formula	symmetry	system	theory	net moment [μB per atom]
Sc2Sn5O13	P-1	-	HSE06	0.00
InMnPt6	P4/mmm, tetragonal	-	SCAN	0.57
Ru7Si8	Pm-3m, cubic	-	r2SCAN	0.00
K5Pa3Te8	R-3m, rhombohedral	-	r²SCAN+rVV10	0.00
AsGe2La4	I-42d, tetragonal	-	r2SCAN	0.00
AlMnNb	P6_3/mmc, hexagonal	magnetic moments reversed on every other (11-20) plane	HISS	0.00
Al2EuO8Si2	P-3c1, trigonal	-	r2SCAN	0.54
Hf2Sb	Pnnm, orthorhombic	-	r2SCAN	0.00